DFT results

Sr4YTi3O12 (Im-3m) by DFT (r2SCAN) -> cell volume per atom 13.0 Å³ per atom
Tl₄NpS₄ (C2/m) by r²SCAN+rVV10 -> 3p-projected electron count per S site in the occupied bands 4.5, barycentre of the filled part of the S 3p band referenced to the valence band edge Ev -2.38 eV
Rb2K3AgO2Te (Pmm2) by AM05 -> energy of mixing ΔE_mix (reference states: Rb₅AgO₂Te and K₅AgO₂Te, both in space group P4/mmm) 3.155 meV/atom
Hf4GaGe7 (I-4m2) by DFT (r2SCAN) -> Vzz at the Ga nucleus -5.83 ×10²¹ V/m², EFG asymmetry parameter η at the Ga site 0.00, Ga quadrupolar coupling constant CQ (absolute value) 24.1 MHz, highest Ga NQR frequency 12.0 MHz
Ba₂ZnBi₂ (Ibam) by r²SCAN+rVV10 -> Vzz at the Ba nucleus 3.11 ×10²¹ V/m², EFG asymmetry parameter η at the Ba site 0.96, Ba quadrupolar coupling constant CQ (absolute value) 17.7 MHz, highest Ba NQR frequency 10.1 MHz, Vzz at the Zn nucleus 0.65 ×10²¹ V/m², EFG asymmetry parameter η at the Zn site 0.24
NbTa₂Fe₃ (P4/mmm) by DFT (LDA) -> c13 206.7 GPa, c33 340.5 GPa, c44 59.15 GPa, largest atomic spin magnetic moment 0.995 μ_B, MAE per atom (> 0 for easy axis) -0.011 meV/atom, magnetocrystalline anisotropy energy density (positive for an easy axis) -0.135 MJ/m³
PrCo₂B₂C (I4/mmm) by DFT (r2SCAN) -> C11 283 GPa, C12 139 GPa, C13 105 GPa, C33 273 GPa, C44 66.9 GPa, C66 147 GPa
Cs₂Cr(NO₃)₅ (P3₂21) by r²SCAN+U -> effective DOS Nv (T = 300 K) 1.8e+21 cm⁻³, splitting between the top valence band and the next same-spin band 0.00 eV, splitting between the highest spin-up and highest spin-down valence states 0.02 eV
β-lead(II) tellurite by DFT (r2SCAN) -> highest polar LO phonon frequency 761 1/cm
C₁₈H₁₈N₈NiO₂ (P1̄) by r²SCAN+rVV10 -> saturation magnetic polarisation Js 0.052 T
C₁₆H₂₂Cl₆F₂N₂Sn (P1̄) by r²SCAN+rVV10 -> Vzz at the N nucleus 1.78 ×10²¹ V/m², EFG asymmetry parameter η at the N site 0.75, N quadrupolar coupling constant CQ (absolute value) 0.880 MHz, highest N NQR frequency 0.825 MHz, Vzz at the Sn nucleus 3.42 ×10²¹ V/m², EFG asymmetry parameter η at the Sn site 0.96
B-Ta2O5 (C2/c), Er on Ta's site by DD-RSH-CAM (remark: further charges may be stable) -> ZPL (e⁻ capture at q = -1) 3.61 eV, relaxation energy E_rel (electron capture, initial charge -1) 1.81 eV, mean energy of the phonons coupled to electron capture by a center of charge -1 50 meV, lower bound to the Huang-Rhys S factor for electron capture at a centre in charge state -1 35.9, classical barrier height Eb for radiationless electron capture at defect charge -1 0.45 eV, emission peak energy for radiative electron capture in charge state -1 1.80 eV
NbRhSi (Pnma) by DFT (r2SCAN) -> mean imaginary part of the interband dielectric function from 800 to 2500 nm 39
InHS (C2/m) by r²SCAN+rVV10 -> mdh* 5.1 m0, effective DOS Nv (T = 300 K) 2.9e+20 cm⁻³, E(VB) − E(VB−1) 0.86 eV
Cs₂RbFe(CN)₆ (001) surface (P2₁/c), terminated by N (out of CsN) over Cs (out of CsN) and C by DFT (r2SCAN) -> energy of filled surface states above the top of the valence band 0.18 eV, average surface stress (fxx + fyy)/2 (positive in tension) -0.1 N/m
Ba₃AgO (C2/m) by r²SCAN+rVV10 -> heat of formation -1.12 eV/atom